Computed values

Zn3Se2S [Cc] | r2SCAN + SOC | valence-band spin-orbit splitting ΔSO: 0.28 eV | spin-orbit-induced spin splitting in the valence band: 0.00 meV | CB spin splitting: 0.00 meV
ordered Mg0.5Cd0.5Se [P3m1] | r2SCAN + SOC | valence-band spin-orbit splitting ΔSO: 0.34 eV | spin-orbit-induced spin splitting in the valence band: 0.00 meV | CB spin splitting: 0.00 meV | spin-splitting coefficient αCB: 0.09 eV Å
SrZnAsH [P3m1] | r2SCAN + SOC | valence-band spin-orbit splitting ΔSO: 0.23 eV | spin-orbit-induced spin splitting in the valence band: 0.00 meV | k-linear spin-splitting coefficient of the valence band: 0.20 eV Å | CB spin splitting: 0.00 meV | spin-splitting coefficient αCB: 0.08 eV Å
chalcopyrite MgGeAs2 | r2SCAN + SOC | valence-band spin-orbit splitting ΔSO: 0.29 eV | spin-orbit-induced spin splitting in the valence band: 3 meV | k-linear spin-splitting coefficient of the valence band: 0.18 eV Å | CB spin splitting: 0.00 meV